First-principles data

| Compound | Symmetry | Theory | Result |
|---|---|---|---|
| V2SnBaO8 | C2/m, no. 12 | r2SCAN | field gradient Vzz (V) 1.58 ×10²¹ V/m²; field gradient's asymmetry (V) 0.68; quadrupole coupling size (V) 1.99 MHz; highest NQR line (V) 0.405 MHz |
| C13H10Cl2N2O | C2/c, no. 15 | r2SCAN+rVV10 | field gradient Vzz (O) -12.6 ×10²¹ V/m²; field gradient's asymmetry (O) 0.83; quadrupole coupling size (O) 7.79 MHz; highest NQR line (O) 2.12 MHz; field gradient Vzz (N) -8.93 ×10²¹ V/m²; field gradient's asymmetry (N) 0.30 |
| MoNbTi3 | C2/m, no. 12 | r2SCAN | field gradient Vzz (Nb) 1.47 ×10²¹ V/m²; field gradient's asymmetry (Nb) 0.14; quadrupole coupling size (Nb) 11.4 MHz; highest NQR line (Nb) 1.90 MHz; field gradient Vzz (Mo) 4.14 ×10²¹ V/m²; field gradient's asymmetry (Mo) 0.55 |
| ScMnCoB2 | I-4m2 | r2SCAN | field gradient Vzz (Sc) -2.71 ×10²¹ V/m²; field gradient's asymmetry (Sc) 0.00; quadrupole coupling size (Sc) 14.4 MHz; highest NQR line (Sc) 3.09 MHz; field gradient Vzz (Mn) 1.04 ×10²¹ V/m²; field gradient's asymmetry (Mn) 0.00 |
| YSbS | I4/mmm | r2SCAN | field gradient Vzz (Y) -2.59 ×10²¹ V/m²; field gradient's asymmetry (Y) 0.00; field gradient Vzz (Sb) -34.6 ×10²¹ V/m²; field gradient's asymmetry (Sb) 0.05; quadrupole coupling size (Sb) 454 MHz; highest NQR line (Sb) 136 MHz |
| Mo2EuTlO8 | Pbcn, no. 60 | r2SCAN | field gradient Vzz (Tl) 5.40 ×10²¹ V/m²; field gradient's asymmetry (Tl) 0.76; field gradient Vzz (Mo) -8.68 ×10²¹ V/m²; field gradient's asymmetry (Mo) 0.34; quadrupole coupling size (Mo) 4.62 MHz; highest NQR line (Mo) 1.36 MHz |
| Tm2Ba3O5Cl2 | I4/mmm, no. 139 | r2SCAN | field gradient Vzz (Cl) 1.29 ×10²¹ V/m²; field gradient's asymmetry (Cl) 0.00; quadrupole coupling size (Cl) 2.56 MHz; highest NQR line (Cl) 1.28 MHz |
| FeIrO4 | P2/c | r2SCAN+U | field gradient Vzz (Fe) -1.52 ×10²¹ V/m²; field gradient's asymmetry (Fe) 0.79 |
| Au2AgSr3 | Cmmm, no. 65 | r2SCAN | field gradient Vzz (Ag) 1.03 ×10²¹ V/m²; field gradient's asymmetry (Ag) 0.54 |
| TaZrScO6 | P42nm, no. 102 | r2SCAN | field gradient Vzz (Sc) 2.13 ×10²¹ V/m²; field gradient's asymmetry (Sc) 0.29; quadrupole coupling size (Sc) 11.4 MHz; highest NQR line (Sc) 2.41 MHz; field gradient Vzz (Zr) 6.42 ×10²¹ V/m²; field gradient's asymmetry (Zr) 0.50 |
| Sn2Al2Sr | I4/mmm, no. 139 | r2SCAN | field gradient Vzz (Sr) 0.90 ×10²¹ V/m²; field gradient's asymmetry (Sr) 0.00; quadrupole coupling size (Sr) 6.62 MHz; highest NQR line (Sr) 1.10 MHz; field gradient Vzz (Al) 0.07 ×10²¹ V/m²; field gradient's asymmetry (Al) 0.00 |
| TaInBa2S6 | P21/c, no. 14 | r2SCAN+rVV10 | field gradient Vzz (Ba) 4.55 ×10²¹ V/m²; field gradient's asymmetry (Ba) 0.86; quadrupole coupling size (Ba) 26.0 MHz; highest NQR line (Ba) 14.5 MHz; field gradient Vzz (In) -1.54 ×10²¹ V/m²; field gradient's asymmetry (In) 0.40 |
| GaCu4P10 | R3m, no. 160 | r2SCAN | field gradient Vzz (Ga) -6.40 ×10²¹ V/m²; field gradient's asymmetry (Ga) 0.00; quadrupole coupling size (Ga) 26.4 MHz; highest NQR line (Ga) 13.2 MHz |
| NiFeMo2 | P4/mmm, no. 123 | r2SCAN | field gradient Vzz (Mo) -0.26 ×10²¹ V/m²; field gradient's asymmetry (Mo) 0.44; quadrupole coupling size (Mo) 0.136 MHz; highest NQR line (Mo) 0.040 MHz; field gradient Vzz (Fe) -4.02 ×10²¹ V/m²; field gradient's asymmetry (Fe) 0.00 |
| AgRhSr2N | P4/mmm, no. 123 | r2SCAN | field gradient Vzz (Sr) -10.3 ×10²¹ V/m²; field gradient's asymmetry (Sr) 0.19; quadrupole coupling size (Sr) 75.7 MHz; highest NQR line (Sr) 12.6 MHz; field gradient Vzz (Rh) -14.7 ×10²¹ V/m²; field gradient's asymmetry (Rh) 0.00 |
| SnMnCs2Cl6 | Fm-3m, no. 225 | r2SCAN+U+rVV10 | field gradient Vzz (Cs) 0.00 ×10²¹ V/m²; field gradient Vzz (Mn) 0.00 ×10²¹ V/m²; field gradient Vzz (Sn) -0.186 ×10²¹ V/m²; field gradient's asymmetry (Sn) 0.00; field gradient Vzz (Cl) 9.59 ×10²¹ V/m²; field gradient's asymmetry (Cl) 0.00 |
| Co2NbGa | P63/mmc | r2SCAN | field gradient Vzz (Co) -2.10 ×10²¹ V/m²; field gradient's asymmetry (Co) 0.42; quadrupole coupling size (Co) 21.3 MHz; highest NQR line (Co) 4.49 MHz; field gradient Vzz (Nb) -4.94 ×10²¹ V/m²; field gradient's asymmetry (Nb) 0.19 |
| GaAu4Mg3 | P4/mmm, no. 123 | r2SCAN | field gradient Vzz (Ga) 1.61 ×10²¹ V/m²; field gradient's asymmetry (Ga) 0.00; quadrupole coupling size (Ga) 6.67 MHz; highest NQR line (Ga) 3.34 MHz |
| RuMnCaSrO6 | P21, no. 4 | r2SCAN+U | field gradient Vzz (Ru) 3.39 ×10²¹ V/m²; field gradient's asymmetry (Ru) 0.67; quadrupole coupling size (Ru) 37.7 MHz; highest NQR line (Ru) 10.5 MHz |
| Ge3TeSe2 | P3m1, no. 156 | r2SCAN+rVV10 | field gradient Vzz (Te) 1.72 ×10²¹ V/m²; field gradient's asymmetry (Te) 0.00 |
| KNiAu3(CN)6 | P312 | r2SCAN | field gradient Vzz (K) 1.02 ×10²¹ V/m²; field gradient's asymmetry (K) 0.00; quadrupole coupling size (K) 1.49 MHz; highest NQR line (K) 0.747 MHz; field gradient Vzz (Ni) -0.60 ×10²¹ V/m²; field gradient's asymmetry (Ni) 0.00 |
| Bi5In4Ba5 | P4nc, no. 104 | r2SCAN+rVV10 | field gradient Vzz (In) 12.1 ×10²¹ V/m²; field gradient's asymmetry (In) 0.20; quadrupole coupling size (In) 225 MHz; highest NQR line (In) 37.4 MHz |
| ZnAuCoNb | P4mm, no. 99 | r2SCAN | field gradient Vzz (Zn) -0.46 ×10²¹ V/m²; field gradient's asymmetry (Zn) 0.00; quadrupole coupling size (Zn) 1.35 MHz; highest NQR line (Zn) 0.405 MHz |
| EuSiTeO6 | P312, no. 149 | r2SCAN | field gradient Vzz (Eu) -14.3 ×10²¹ V/m²; field gradient's asymmetry (Eu) 0.07; quadrupole coupling size (Eu) 313 MHz; highest NQR line (Eu) 93.9 MHz; field gradient Vzz (Si) 0.12 ×10²¹ V/m²; field gradient's asymmetry (Si) 0.02 |
| GaZr2 | P63/mmc, no. 194 | r2SCAN | field gradient Vzz (Ga) 1.62 ×10²¹ V/m²; field gradient's asymmetry (Ga) 0.00; quadrupole coupling size (Ga) 6.69 MHz; highest NQR line (Ga) 3.35 MHz |
| MoHf2B2 | Immm, no. 71 | r2SCAN | field gradient Vzz (Hf) -7.11 ×10²¹ V/m²; field gradient's asymmetry (Hf) 0.06; quadrupole coupling size (Hf) 579 MHz; highest NQR line (Hf) 124 MHz; field gradient Vzz (Mo) -14.9 ×10²¹ V/m²; field gradient's asymmetry (Mo) 0.87 |
| Fe2CdI2Br6 | P-3, no. 147 | r2SCAN+U+rVV10 | field gradient Vzz (Cd) -0.177 ×10²¹ V/m²; field gradient's asymmetry (Cd) 0.00; field gradient Vzz (Fe) -4.44 ×10²¹ V/m²; field gradient's asymmetry (Fe) 0.00; field gradient Vzz (I) 22.5 ×10²¹ V/m²; field gradient's asymmetry (I) 0.00 |
| FeSmGe2O7 | P21/c, no. 14 | r2SCAN+U | field gradient Vzz (Fe) 6.20 ×10²¹ V/m²; field gradient's asymmetry (Fe) 0.38 |
| V5Ge2As | I4/mcm, no. 140 | r2SCAN | field gradient Vzz (Ge) 7.53 ×10²¹ V/m²; field gradient's asymmetry (Ge) 0.51; quadrupole coupling size (Ge) 35.7 MHz; highest NQR line (Ge) 5.82 MHz; field gradient Vzz (As) 5.83 ×10²¹ V/m²; field gradient's asymmetry (As) 0.00 |
| MgZrTi | P4/nmm | r2SCAN | field gradient Vzz (Mg) -1.01 ×10²¹ V/m²; field gradient's asymmetry (Mg) 0.00; quadrupole coupling size (Mg) 4.86 MHz; highest NQR line (Mg) 1.46 MHz; field gradient Vzz (Zr) -3.12 ×10²¹ V/m²; field gradient's asymmetry (Zr) 0.00 |
| Ga2Se3O12 | R-3, no. 148 | r2SCAN | field gradient Vzz (Se) 2.91 ×10²¹ V/m²; field gradient's asymmetry (Se) 0.73 |
| Sr5Sn3F | I4/mcm | r2SCAN | field gradient Vzz (F) 0.54 ×10²¹ V/m²; field gradient's asymmetry (F) 0.00 |